Calculated properties

Within rVV10, C3H3IN2O3 (space group P21/m) is found to have a calculated bandgap energy of 2.59 eV.

Within HSE06, Na2MoCl6 (space group R-3) is found to have a calculated bandgap energy of 1.41 eV.

Within HSE06, Co12NbTaTi2 (space group P4/mmm) (+1.6% [100] uniaxial strain) is found to have a calculated bandgap energy of 0.00 eV.

Within HSE06, AsNiO4 (space group I4_1md) is found to have a calculated bandgap energy of 1.36 eV.

Within PBEsol+DMFT, the (110) face of AsFe2Ni (space group I-4) (film thickness 12.9 Å) is found to have a calculated bandgap energy of 0.00 eV.

Within HSE06, C2SiZr (space group P3m1) is found to have a calculated bandgap energy of 1.51 eV.

Within HSE06, INaO6Pd (space group P-31c) is found to have a calculated bandgap energy of 3.45 eV.

HfS2Se2Sn (space group Pm) was studied in B1WC (remark: doubtful: the step to a band edge, which was taken from another method's bands, may not hold here), where its calculated bandgap energy equals 0.44 eV.

Within HSE06, cubic perovskite strontium nickelate is found to have a calculated bandgap energy of 0.00 eV.

Within r2SCAN, AlGaO5Pt (space group P2/m) is found to have a calculated bandgap energy of 1.58 eV.

Cd3TeO6 (space group P21/c) was studied in HSE06, where its calculated bandgap energy equals 2.44 eV.

Within TPSSh, C8H6O2 (space group P2_1/c) is found to have a calculated bandgap energy of 3.54 eV.